crystal, symmetry, system, theory, result
columbite-type magnesium metavanadate, Pbcn, "v_V^0, in the vanadium-rich limit", DFT-r2SCAN, formation energy before relaxation 16.99 eV; change in total magnetization 1 μB
LaNiP, P63/mmc, "V_P^0, in the phosphorus-rich limit", DFT-r2SCAN, formation energy before relaxation 4.69 eV; change in total magnetization 0.0 μB
SrHg3, P63/mmc, "V_Sr^0, in the strontium-rich limit", DFT-r2SCAN, formation energy before relaxation 2.40 eV
Ti3O, P-31c, "neutral O vacancy, site 2a at 0 0 0.25, O-rich", DFT-r2SCAN, formation energy before relaxation 6.06 eV; change in total magnetization 0.0 μB
VCoSi, Pnma, "neutral Co vacancy, Co-rich", DFT-r2SCAN, formation energy before relaxation 2.32 eV; change in total magnetization 1 μB
LiMnSc4S8, Cm, "V_S^0, Wyckoff position 2a at (0.63, 0, 0.88), S-rich limit", DFT-r2SCAN, formation energy before relaxation 3.60 eV; change in total magnetization 2 μB
monoclinic lanthanum disulfide, -, "V_La^0, in the lanthanum-rich limit", DFT-r2SCAN, formation energy before relaxation 9.12 eV